Simulation summary

Co2HfSi [Pnma] by r²SCAN (remark: the magnetic order is undecided) → net moment per formula unit 0.00 μB
rhombohedral Bi4Li2I [R-3m, no. 166] by r2SCAN+rVV10 → net moment per formula unit 0.00 μB
rhombohedral MoCa3O6 [R-3, no. 148] by r2SCANh → net moment per formula unit 0.00 μB
Ba2Zn5O7 [Cmc21] by r²SCAN → net moment per formula unit 0.00 μB
rhombohedral VNaI3 [R-3, no. 148] by r²SCAN → net moment per formula unit 3.0 μB
CrMoN2 [P4/mmm] by HSE (remark: doubtful: the run may have ended in a false, metastable or unconverged electronic or spin state; another spin order may be lower) → net moment per formula unit 1.09 μB
trigonal CrSmTeO6 [P-31c, no. 163] by r2SCAN+U+rVV10 (remark: 4f moments left out) → net moment per formula unit 0.00 μB
rhombohedral Al4PdNiFe2 [R-3m, no. 166] by r2SCAN+rVV10 → net moment per formula unit 0.00 μB
monoclinic Si2H6ClF [Pc, no. 7] by r2SCAN+rVV10 → net moment per formula unit 0.00 μB
monoclinic CsC7Bi3 [Pc, no. 7] by r2SCAN+rVV10 → net moment per formula unit 0.00 μB
triclinic Au2Cs2Cl5 [P-1, no. 2] by rev-vdW-DF2 → net moment per formula unit 0.00 μB
monoclinic C6H14Cl4CoN2 [P2_1/c, no. 14] by LDA (remark: another spin order may be lower) → net moment per formula unit 3.00 μB